First-principles data

Calculations on Ba₂Au₂Al₆Ge₃ (#107) with r²SCAN yield a shear modulus of elasticity of 28.8 GPa, an elastic modulus of 74.6 GPa, a Poisson's ratio (μ) of 0.29, a ρ_calc of 6.08 g/cm³, a bulk modulus (K) of 58.6 GPa and a universal anisotropy index A^U of 0.48.
Calculations on Cu2NiO2 (C2/c) with r²SCAN+U yield a shear modulus of elasticity of 23 GPa and an elastic modulus of 64 GPa.
Calculations on Sr₂InGeSe₅ (#36) with r²SCAN+rVV10 yield a shear modulus of elasticity of 22.1 GPa, an elastic modulus of 56.9 GPa, a Poisson's ratio (μ) of 0.29, a ρ_calc of 5.29 g/cm³, a bulk modulus (K) of 42.6 GPa and a universal anisotropy index A^U of 1.0.
With r²SCAN, we obtain for Na₂PdH₂ (#139) a shear modulus of elasticity of 20.0 GPa, an elastic modulus of 49.2 GPa, a Poisson's ratio (μ) of 0.23, a ρ_calc of 3.64 g/cm³, a bulk modulus (K) of 30.2 GPa and a universal anisotropy index A^U of 0.38.